DFT results

Within r²SCAN, cubic InAgZr6 (Pm-3, no. 200) (remark: metallic, and in good metals electrons carry most of the heat) is found to have an electronic thermal conductivity by Wiedemann Franz at 300 K of 14 W/(m K), a bulk over shear modulus of 1.93, a longitudinal sound speed of 4.89 km/s, a transverse sound speed of 2.71 km/s, a mean sound speed of 3.01 km/s, a Debye temperature of 321 K and a minimum lattice thermal conductivity of 0.73 W/(m K).